crystal & symmetry & system & method & result \\
\hline
Ba2YAlO5 & P21/c & at 300 K & DFT (r2SCAN) & cubic forces at classical thermal displacements percent of harmonic 15; four phonon percent of heat carrying phonons scattering 12; tunnelling percent of conductivity 24 \\
lithiowodginite (LiTa3O8) & - & at 300 kelvin & DFT (r2SCAN) & cubic forces at classical thermal displacements percent of harmonic 14; four phonon percent of heat carrying phonons scattering 9; tunnelling percent of conductivity 15 \\
barbosalite (Fe3(PO4)2(OH)2) & - & at 300 kelvin & r2SCAN+U & cubic forces at classical thermal displacements percent of harmonic 15; four phonon percent of heat carrying phonons scattering 16; tunnelling percent of conductivity 19 \\
NaLa2IrO6 & P21/c, No. 14 & at 300 kelvin & DFT (r2SCAN) & cubic forces at classical thermal displacements percent of harmonic 17; four phonon percent of heat carrying phonons scattering 5; tunnelling percent of conductivity 9 \\
Bi3ScS6 & P21/m, No. 11 & at 300 kelvin & r2SCAN+rVV10 & cubic forces at classical thermal displacements percent of harmonic 18; four phonon percent of heat carrying phonons scattering 12; tunnelling percent of conductivity 37 \\
Ag2MgF8 & P21/c, No. 14 & at 600 kelvin & DFT (r2SCAN) & cubic forces at classical thermal displacements percent of harmonic 27; four phonon percent of heat carrying phonons scattering 25; tunnelling percent of conductivity 39 \\
lanthanum yttrium oxide (LaYO3) & P21/m, No. 11 & at 300 kelvin & DFT (r2SCAN) & cubic forces at classical thermal displacements percent of harmonic 14; four phonon percent of heat carrying phonons scattering 5; tunnelling percent of conductivity 4 \\
dihafnium silicide (Hf2Si) & I4/mcm, No. 140 & at 300 kelvin & DFT (r2SCAN) & cubic forces at classical thermal displacements percent of harmonic 11; four phonon percent of heat carrying phonons scattering 18; tunnelling percent of conductivity 0.00 \\
SrCa5Te6 & C2/m, No. 12 & at 300 kelvin & r2SCAN+rVV10 & cubic forces at classical thermal displacements percent of harmonic 20; four phonon percent of heat carrying phonons scattering 9 \\
Ba5Se4S & Immm, No. 71 & at 600 kelvin & r2SCAN+rVV10 & cubic forces at classical thermal displacements percent of harmonic 28; four phonon percent of heat carrying phonons scattering 17; tunnelling percent of conductivity 10 \\
orthorhombic terbium manganite & - & at 600 kelvin & r2SCAN+U & cubic forces at classical thermal displacements percent of harmonic 21; four phonon percent of heat carrying phonons scattering 11; tunnelling percent of conductivity 19 \\
PrBi2O4Br & P4/mmm & at 300 K & DFT (r2SCAN) & cubic forces at classical thermal displacements percent of harmonic 16; four phonon percent of heat carrying phonons scattering 15; tunnelling percent of conductivity 4 \\
Mg3MnN4 & Pmn21 & at 600 K & DFT (r2SCAN) & cubic forces at classical thermal displacements percent of harmonic 23; four phonon percent of heat carrying phonons scattering 8; tunnelling percent of conductivity 7 \\
Cu2V2O7 & P-1 & at 600 K & DFT (r2SCAN) & cubic forces at classical thermal displacements percent of harmonic 22; four phonon percent of heat carrying phonons scattering 26; tunnelling percent of conductivity 44 \\
ZnAlAsSe & R3m & at 300 K & DFT (r2SCAN) & cubic forces at classical thermal displacements percent of harmonic 18; four phonon percent of heat carrying phonons scattering 11; tunnelling percent of conductivity 0.00 \\
MgRu2O6 & P42/mnm, No. 136 & at 600 kelvin & DFT (r2SCAN) & cubic forces at classical thermal displacements percent of harmonic 21; four phonon percent of heat carrying phonons scattering 6; tunnelling percent of conductivity 6 \\